DFT results

* NiGe$_{2}$Te$_{2}$Se$_{2}$ [R$\bar{3}$m]: DFT (r2SCAN) total magnetic moment 0.25 μB per formula unit
* CsRuO2 [I-42d]: DFT (r2SCAN) magnetic moment per formula unit 0.00 μB
* Fe$_{3}$Sn [Fm$\bar{3}$m]: DFT (PBEsol) total magnetic moment 6.32 μB/formula unit
* GdVO$_{4}$ (gadolinium vanadate) [I4$_{1}$/amd]: mTASK (remark: other calculations of this phase find no net moment) net magnetic moment 7.00 μB/formula unit
* SrCaSeS [R3m]: HSE06+D3 total spin moment 0.00 μB per formula unit
* BaAgIn$_{2}$Bi [I4mm]: DFT (r2SCAN) net magnetic moment 0.00 μB per formula unit
* MnNb$_{3}$S$_{6}$ [P6$_{3}$22]: DFT (r2SCAN) total magnetic moment 4.31 μB per formula unit
* Zn(OH)$_{2}$ (zinc(II) hydroxide) [P2$_{1}$]: rev-vdW-DF2 total spin moment 0.00 μB/formula unit
* CsCoCl$_{3}$ (cesium cobalt trichloride) [P6$_{3}$/mmc]: DFT (PBEsol) (remark: other calculations of this phase find no net moment) magnetic moment 3.0 μB per formula unit
* cubic SRO: DFT (PBE) magnetic moment 1.84 μB/formula unit
* MgMn$_{6}$Se$_{5}$Te$_{2}$ [R3m]: DFT (PBEsol) (remark: not the ground state) net magnetic moment 29.56 μB/formula unit
* Sn$_{5}$Sb$_{2}$Se$_{8}$ [P$\bar{3}$m1]: r2SCAN+rVV10 magnetic moment per formula unit 0.00 μB